Calculated properties

Cs4Au2HBr (P2/m) / r2SCAN with spin–orbit coupling / VB spin splitting 0.00 meV / valence-band spin-splitting constant 0.00 eV Å / spin-splitting energy ΔE (CB) 0.00 meV / conduction-band spin-splitting coefficient α 0.00 eV Å
Rb2MoO3(SeO3) (Pnma) / r2SCAN with spin–orbit coupling / VB spin splitting 0.00 meV / valence-band spin-splitting constant 0.00 eV Å / spin-splitting energy ΔE (CB) 0.00 meV / conduction-band spin-splitting coefficient α 0.00 eV Å
In2SiF6 (Fm-3m) / r2SCAN with spin–orbit coupling / VB spin splitting 0.00 meV / valence-band spin-splitting constant 0.00 eV Å / spin-splitting energy ΔE (CB) 0.00 meV / conduction-band spin-splitting coefficient α 0.00 eV Å
RbBi(SO4)2 (R-3) / r2SCAN with spin–orbit coupling / VB spin splitting 0.00 meV / valence-band spin-splitting constant 0.00 eV Å / CB split-off energy 2.08 eV / spin-splitting energy ΔE (CB) 0.00 meV / conduction-band spin-splitting coefficient α 0.00 eV Å
C20H13NO2 (P21) / r2SCAN with spin–orbit coupling / VB spin splitting 0.00 meV / spin-splitting energy ΔE (CB) 0.00 meV
La2Ti3O9 (P63/m) / r2SCAN with spin–orbit coupling / VB spin splitting 0.00 meV / valence-band spin-splitting constant 0.00 eV Å / spin-splitting energy ΔE (CB) 0.00 meV / conduction-band spin-splitting coefficient α 0.00 eV Å
Ag3HfF7 (Cm) / r2SCAN with spin–orbit coupling / VB spin splitting 43 meV / spin-splitting energy ΔE (CB) 0.00 meV
SnBSe3 (P1) / r2SCAN with spin–orbit coupling / VB spin splitting 25 meV / valence-band spin-splitting constant 0.37 eV Å / spin-splitting energy ΔE (CB) 40 meV
Rb3GeF7 (R-3m) / r2SCAN with spin–orbit coupling / VB spin splitting 0.00 meV / valence-band spin-splitting constant 0.00 eV Å / spin-splitting energy ΔE (CB) 0.00 meV / conduction-band spin-splitting coefficient α 0.00 eV Å
SrMg(SO4)2 (R-3) / r2SCAN with spin–orbit coupling / VB spin splitting 0.00 meV / valence-band spin-splitting constant 0.00 eV Å / spin-splitting energy ΔE (CB) 0.00 meV / conduction-band spin-splitting coefficient α 0.00 eV Å
Cs2ZnF4 (I4/mmm) / r2SCAN with spin–orbit coupling / VB spin splitting 0.00 meV / valence-band spin-splitting constant 0.00 eV Å / spin-splitting energy ΔE (CB) 0.00 meV / conduction-band spin-splitting coefficient α 0.00 eV Å
Na2NiS2 (Cmc2_1) / r2SCAN with spin–orbit coupling / VB spin splitting 0.00 meV / spin-splitting energy ΔE (CB) 1 meV
KScSnF6 (P3) / r2SCAN with spin–orbit coupling / VB spin splitting 4 meV / spin-splitting energy ΔE (CB) 0.00 meV / conduction-band spin-splitting coefficient α 0.12 eV Å
CsNaHfO3 (Cmcm) / r2SCAN with spin–orbit coupling / VB spin splitting 0.00 meV / valence-band spin-splitting constant 0.00 eV Å / spin-splitting energy ΔE (CB) 0.00 meV / conduction-band spin-splitting coefficient α 0.00 eV Å
KAu(SO4)2 (P-1) / r2SCAN with spin–orbit coupling / VB spin splitting 0.00 meV / valence-band spin-splitting constant 0.00 eV Å / spin-splitting energy ΔE (CB) 0.00 meV / conduction-band spin-splitting coefficient α 0.00 eV Å
CsRb2InI4 (P2/m) / r2SCAN with spin–orbit coupling / VB spin splitting 0.00 meV / valence-band spin-splitting constant 0.00 eV Å / spin-splitting energy ΔE (CB) 0.00 meV / conduction-band spin-splitting coefficient α 0.00 eV Å
Ge3AsP2 (C2/m) / r2SCAN with spin–orbit coupling / VB spin splitting 0.00 meV / valence-band spin-splitting constant 0.00 eV Å / spin-splitting energy ΔE (CB) 0.00 meV / conduction-band spin-splitting coefficient α 0.00 eV Å
Li2SrGeS4 (I-42m) / r2SCAN with spin–orbit coupling / VB spin splitting 0.00 meV / spin-splitting energy ΔE (CB) 0.00 meV
orthorhombic ZnSnN2 (Pna2_1) / r2SCAN with spin–orbit coupling / VB spin splitting 0.00 meV / valence-band spin-splitting constant 0.09 eV Å / spin-splitting energy ΔE (CB) 0.00 meV
AcZn3N3 (P6_3/m) / r2SCAN with spin–orbit coupling / VB spin splitting 0.00 meV / valence-band spin-splitting constant 0.00 eV Å / spin-splitting energy ΔE (CB) 0.00 meV / conduction-band spin-splitting coefficient α 0.00 eV Å
C42H30N2O2 (P-1) / r2SCAN with spin–orbit coupling / VB spin splitting 0.00 meV / valence-band spin-splitting constant 0.00 eV Å / spin-splitting energy ΔE (CB) 0.00 meV / conduction-band spin-splitting coefficient α 0.00 eV Å
RbCuCl4 (C2/c) / r2SCAN with spin–orbit coupling / VB spin splitting 0.00 meV / valence-band spin-splitting constant 0.00 eV Å / spin-splitting energy ΔE (CB) 0.00 meV / conduction-band spin-splitting coefficient α 0.00 eV Å
Te2Br (Cm) / r2SCAN with spin–orbit coupling / VB spin splitting 38 meV / valence-band spin-splitting constant 0.89 eV Å / spin-splitting energy ΔE (CB) 130 meV
SrSeF6 (R-3m) / r2SCAN with spin–orbit coupling / VB spin splitting 0.00 meV / valence-band spin-splitting constant 0.00 eV Å / spin-splitting energy ΔE (CB) 0.00 meV / conduction-band spin-splitting coefficient α 0.00 eV Å